First-principles data

| crystal | space group | system | functional | electronic specific-heat coefficient γ [mJ/(mol K²)] |
|---|---|---|---|---|
| Ta2MnFe(110) | P4/mmm, #123 | 8.6 Å thick film | PBEsol+DMFT | 21.104 |
| BaCo6As2 | P4/mmm, #123 | - | PBEsol+DMFT | 119.79 |
| ScIrCo4 | F-43m | - | PBEsol+DMFT | 108.00 |
| Fe4Ti3Si | Im-3m, #229 | - | PBEsol+DMFT | 3.208 |